Q: What does r2SCAN, harmonic, at constant volume give for zinc thioaluminate (ZnAl2S4) (space group I-4)?
A: The r²SCAN-calculated harmonic lattice heat capacity C_v at 298 K is 148.4 J/(mol K).

Q: What does r2SCAN, harmonic, at constant volume give for BaLa2O4 (space group P63/mmc)?
A: The r²SCAN-calculated harmonic lattice heat capacity C_v at 298 K is 154.0 J/(mol K).

Task: estimate the r2SCAN+rVV10, harmonic, at constant volume result for AsCa4OSb (space group I4mm).
Answer: r²SCAN-calculated harmonic lattice heat capacity C_v at 298 K 161.0 J/(mol K)

Q: What does r2SCAN, harmonic, at constant volume give for HMgRh (space group P4/mmm)?
A: The r²SCAN-calculated harmonic lattice heat capacity C_v at 298 K is 56.7 J/(mol K).

Q: What does r2SCAN+rVV10, harmonic, at constant volume give for Cl6CuInRb2 (space group Fm-3m)?
A: The r²SCAN-calculated harmonic lattice heat capacity C_v at 298 K is 241 J/(mol K).

Q: What does r2SCAN+rVV10, harmonic, at constant volume give for FO2Sb (space group Pnma)?
A: The r²SCAN-calculated harmonic lattice heat capacity C_v at 298 K is 73.6 J/(mol K).

Task: estimate the r2SCAN+rVV10, harmonic, at constant volume result for Fr2PoI4Br2 (space group I4/mmm).
Answer: r²SCAN-calculated harmonic lattice heat capacity C_v at 298 K 221.4 J/(mol K)

Q: What does r2SCAN, harmonic, at constant volume give for NaBO2 (space group R-3c) (element: Na)?
A: The r²SCAN-calculated harmonic lattice heat capacity C_v at 298 K is 64.4 J/(mol K).
In the lab, NaBO2 (R-3c) shows a heat capacity of 66.63 J/(mol K) (298 K).

Task: estimate the r2SCAN, harmonic, at constant volume result for BaLaAl2O6 (space group P4/mmm).
Answer: r²SCAN-calculated harmonic lattice heat capacity C_v at 298 K 197 J/(mol K)

Q: What does r2SCAN, harmonic, at constant volume give for Li8Ca3MgF16 (space group Pmm2)?
A: The r²SCAN-calculated harmonic lattice heat capacity C_v at 298 K is 571 J/(mol K).

Task: estimate the r2SCAN+rVV10, harmonic, at constant volume result for BrCl3Pb2 (space group R3m).
Answer: r²SCAN-calculated harmonic lattice heat capacity C_v at 298 K 145.8 J/(mol K)

Task: estimate the r2SCAN, harmonic, at constant volume result for CaHg2 (space group I4/mmm).
Answer: r²SCAN-calculated harmonic lattice heat capacity C_v at 298 K 73.5 J/(mol K)

Task: estimate the r2SCAN, harmonic, at constant volume result for BaBiLi (space group P6_3/mmc).
Answer: r²SCAN-calculated harmonic lattice heat capacity C_v at 298 K 70.8 J/(mol K)

Task: estimate the r2SCAN, harmonic, at constant volume result for Br6LaSb (space group P3).
Answer: r²SCAN-calculated harmonic lattice heat capacity C_v at 298 K 194.4 J/(mol K)

Q: What does r2SCAN, harmonic, at constant volume give for CaF4Li2 (space group I4/mmm)?
A: The r²SCAN-calculated harmonic lattice heat capacity C_v at 298 K is 144.9 J/(mol K).

Task: estimate the r2SCAN+rVV10, harmonic, at constant volume result for Mg2WTe2Cl4 (space group R3m).
Answer: r²SCAN-calculated harmonic lattice heat capacity C_v at 298 K 207.9 J/(mol K)

Q: What does r2SCAN, harmonic, at constant volume give for Th3Ti2N6 (space group I4/mmm)?
A: The r²SCAN-calculated harmonic lattice heat capacity C_v at 298 K is 221 J/(mol K).

Task: estimate the r2SCAN, harmonic, at constant volume result for AuPdTa (space group Pnma) (element: Au).
Answer: r²SCAN-calculated harmonic lattice heat capacity C_v at 298 K 72.3 J/(mol K)

Task: estimate the r2SCAN+D4, harmonic, at constant volume result for Br3I2Li5 (space group I4/mmm).
Answer: r²SCAN-calculated harmonic lattice heat capacity C_v at 298 K 238 J/(mol K)

Task: estimate the r2SCAN, harmonic, at constant volume result for BaHHgSb (space group P3m1) (element: Ba).
Answer: r²SCAN-calculated harmonic lattice heat capacity C_v at 298 K 82.8 J/(mol K)

Task: estimate the r2SCAN+rVV10, harmonic, at constant volume result for Rb3Ag3Sn14Sb6 (space group Pm-3) (element: Rb).
Answer: r²SCAN-calculated harmonic lattice heat capacity C_v at 298 K 632 J/(mol K)

Q: What does r2SCAN, harmonic, at constant volume give for Sc2Cr3O12 (space group P213)?
A: The r²SCAN-calculated harmonic lattice heat capacity C_v at 298 K is 304 J/(mol K).

Task: estimate the r2SCAN+D4, harmonic, at constant volume result for BiLaO2Te (space group I4mm).
Answer: r²SCAN-calculated harmonic lattice heat capacity C_v at 298 K 112.5 J/(mol K)

Task: estimate the r2SCAN, harmonic, at constant volume result for hexagonal lutetium(III) hydroxide (Lu(OH)3).
Answer: r²SCAN-calculated harmonic lattice heat capacity C_v at 298 K 107.1 J/(mol K)

Task: estimate the r2SCAN, harmonic, at constant volume result for Ge16La3Rh4 (space group I4/mmm).
Answer: r²SCAN-calculated harmonic lattice heat capacity C_v at 298 K 547 J/(mol K)

Q: What does r2SCAN, harmonic, at constant volume give for BaHIPt (space group R3m) (element: Ba)?
A: The r²SCAN-calculated harmonic lattice heat capacity C_v at 298 K is 81.6 J/(mol K).

Task: estimate the r2SCAN+rVV10, harmonic, at constant volume result for Sm3Mg2N5S2 (space group P4/nmm).
Answer: r²SCAN-calculated harmonic lattice heat capacity C_v at 298 K 258 J/(mol K)

Q: What does r2SCAN, harmonic, at constant volume give for HfTcSb (space group Pnma) (element: Sb)?
A: The r²SCAN-calculated harmonic lattice heat capacity C_v at 298 K is 71.1 J/(mol K).

Q: What does r2SCAN, harmonic, at constant volume give for Cs2GaInTe4 (space group I-42m)?
A: The r²SCAN-calculated harmonic lattice heat capacity C_v at 298 K is 195.2 J/(mol K).

Q: What does r2SCAN, harmonic, at constant volume give for BBeZr (space group P6_3/mmc)?
A: The r²SCAN-calculated harmonic lattice heat capacity C_v at 298 K is 53.4 J/(mol K).

Q: What does r2SCAN+rVV10, harmonic, at constant volume give for Br4Fr2Pd (space group I4/mmm)?
A: The r²SCAN-calculated harmonic lattice heat capacity C_v at 298 K is 170.8 J/(mol K).

Q: What does r2SCAN, harmonic, at constant volume give for H3NiYb (space group Pm-3m)?
A: The r²SCAN-calculated harmonic lattice heat capacity C_v at 298 K is 67.0 J/(mol K).